Calculated properties

orthorhombic LaCoIrAsP [C222]
functional: PBEsol+DMFT
linear specific heat coefficient γ: 11.955 mJ/(mol K²)

hexagonal HfTiZn$_4$Al$_2$ [P$\bar{6}$m2]
functional: PBEsol+DMFT
linear specific heat coefficient γ: 18.064 mJ/(mol K²)

hexagonal ScTiAl$_6$ [P$\bar{6}$m2]
functional: PBEsol+DMFT
linear specific heat coefficient γ: 9.616 mJ/(mol K²)

tetragonal MnFeAl [P4/nmm]
functional: PBEsol+DMFT
linear specific heat coefficient γ: 26.466 mJ/(mol K²)

orthorhombic Zr$_8$Cr$_2$FePt [C222]
functional: PBEsol+DMFT
linear specific heat coefficient γ: 46.80 mJ/(mol K²)

CoGa [P213]
functional: PBEsol+DMFT
linear specific heat coefficient γ: 5.142 mJ/(mol K²)

(110) cubic TiIrCoSi surface [F$\bar{4}$3m], 8.3 Å film
functional: PBEsol+DMFT
remark: not the ground state
linear specific heat coefficient γ: 17.028 mJ/(mol K²)

hexagonal Mn$_3$Ga [P6$_3$/mmc]
functional: PBEsol+DMFT
linear specific heat coefficient γ: 80.96 mJ/(mol K²)
experimental value: Mn3Ga (tetragonal DO22, I4/mmm): Sommerfeld coefficient 19 mJ/(mol K²) (polycrystal, fit below 5 K, low-temperature specific heat)

BaIrRh2In4 [R-3m], +1.5% biaxial strain in the (11-20) plane
functional: PBEsol+DMFT
linear specific heat coefficient γ: 11.040 mJ/(mol K²)

tetragonal HfTiIn [P4/nmm], on the lattice of HfZrIn
functional: PBEsol+DMFT
linear specific heat coefficient γ: 8.487 mJ/(mol K²)

tetragonal SrRhAl$_4$Si$_2$ [P4/mmm]
functional: PBEsol+DMFT
linear specific heat coefficient γ: 3.840 mJ/(mol K²)

W4MoSi10 [C2/m]
functional: PBEsol+DMFT
linear specific heat coefficient γ: 2.59 mJ/(mol K²)

orthorhombic Ru$_2$CdAl$_3$ [Cmmm]
functional: PBEsol+DMFT
linear specific heat coefficient γ: 5.208 mJ/(mol K²)

Rh3CuAl2 [P4/mmm]
functional: PBEsol+DMFT
linear specific heat coefficient γ: 7.476 mJ/(mol K²)

ThCr2Si2-type LaCo$_2$P$_2$, at 6 GPa
functional: PBEsol+DMFT
linear specific heat coefficient γ: 27.300 mJ/(mol K²)
experimental value: LaCo2P2 (I4/mmm) at ambient pressure: Sommerfeld coefficient 19 mJ/(mol K²) (single crystal, C/T vs T^2 plot)

tetragonal Nb$_2$MoGa$_2$ [P4/mbm]
functional: PBEsol+DMFT
linear specific heat coefficient γ: 5.310 mJ/(mol K²)